Simulation summary

[r2SCAN+rVV10] C20H12F6O4 (P-1, No. 2): number of 2p electrons per carbon atom in filled states = 2.6, mean energy of the filled carbon 2p states measured from the valence band edge = -5.02 eV, number of 1s electrons per hydrogen atom in filled states = 0.7, mean energy of the filled hydrogen 1s states measured from the valence band edge = -5.55 eV, number of 2p electrons per oxygen atom in filled states = 4.4, mean energy of the filled oxygen 2p states measured from the valence band edge = -3.96 eV
[r2SCAN+rVV10] Na2Rb3CsI6 (C2/m, No. 12): number of 5p electrons per cesium atom in filled states = 6.0, mean energy of the filled cesium 5p states measured from the valence band edge = -6.86 eV, number of 4p electrons per rubidium atom in filled states = 6.0, mean energy of the filled rubidium 4p states measured from the valence band edge = -9.58 eV, number of 5p electrons per iodine atom in filled states = 5.7, mean energy of the filled iodine 5p states measured from the valence band edge = -0.59 eV